First-principles data

Q: What does HSE06 with spin-orbit coupling where it matters, averaged at 300 K, over all directions give for Ag1 Nb1 S2 (R3m, #160) (carriers: both)?
A: The average effective mass of holes with the HSE06 hybrid functional is 0.63 m_e.